| crystal | symmetry | theory | result |
|---|---|---|---|
| AgAlSSe | No. 160 | DFT-PBEsol | conventional cell volume (hexagonal axes, 12 atoms) 275.1 Å³; volume per atom 22.92 Å³ |
| LiSr3 | No. 221 | DFT (LDA) | conventional cell volume 169.7 Å³; number of atoms in the cell 4; volume per atom 42.42 Å³ |
| AsSb2SeY4 | No. 10 | MS-PBEl | conventional cell volume (8 atoms) 216.9 Å³ |
| AsIn2PS6 | No. 59 | optPBE-vdW | conventional cell volume (20 atoms) 523.8 Å³ |
| BeNa2O4Si | No. 82 | r2SCANh | conventional cell volume (16 atoms) 166.7 Å³ |
| Pt2AlGe | Pmc21 | DFT (r2SCAN) | conventional cell volume (Z = 2) 127.6 Å³ |
| yttrium monotelluride (YTe) | No. 194 | r2SCAN+rVV10 | conventional cell volume 117.2 Å³; number of atoms in the cell 4 |
| Cr2TiV5 | No. 139 | hybrid DFT (HSE06) | conventional cell volume (Z = 2) 205.9 Å³ |